Within N12, CuPbF6 (P-3) (remark: doubtful: it includes the strain energy of another functional's geometry) is found to have a ΔE relative to the R-3 configuration of 43.62 meV atom⁻¹.